* NaRbO [P4/nmm, no. 129]: HSE06 total magnetic moment 0.00 μB per formula unit
* In₂Pt₂O₇ [Fd3̄m, no. 227]: HSE06 total magnetic moment 0.00 μB per formula unit
* Cu₂Ag₂Co₃ [I4mm, no. 107]: v2-sregTM (remark: another spin order may be lower) total magnetic moment 5.18 μB per formula unit
* NiPt₃Fe₂ [P4/mmm, no. 123]: HSEsol total magnetic moment 8.94 μB per formula unit
* Sc2RuSi2 [P4/mbm]: PBEsol total magnetic moment 0.00 μB per formula unit
* Ti3In [Pm-3m]: PBE total magnetic moment 0.00 μB per formula unit
* Ti₇Zr₅O₂₄ [Pc, no. 7]: HSE06 total magnetic moment 0.00 μB per formula unit
* Cd₅O₆H₂ [P3̄m1, no. 164]: r²SCAN+D4 total magnetic moment 0.00 μB per formula unit
* MnPS₃ [C2/m, no. 12]: HSE06+D3 (remark: D3 may have made this false; in its own antiferromagnetic order) total magnetic moment 0.00 μB per formula unit
* VMnKF₆ [P312, no. 149]: rev-vdW-DF2+U (remark: another spin order may be lower) total magnetic moment 7.00 μB per formula unit
* GdAs [Fm3̄m, no. 225]: PBE (remark: other calculations of this phase find no net moment) total magnetic moment 7.01 μB per formula unit
* Fe₂Pr [Fd3̄m, no. 227]: r2SCAN (remark: doubtful: the run may have ended in a false, metastable or unconverged electronic or spin state) total magnetic moment 5.96 μB per formula unit
* Ni₈La₁₆O₃₃ [I4̄, no. 82]: r2SCAN total magnetic moment 0.00 μB per formula unit
* NiNbF8 [P1]: r²SCAN+U+rVV10 (remark: the magnetic order is undecided) total magnetic moment 1.0 μB per formula unit
* ScTi4N5 [C2/m]: r2SCAN total magnetic moment 0.00 μB per formula unit
* GaLaN₂ [P2₁/c, no. 14]: r2SCAN total magnetic moment 0.00 μB per formula unit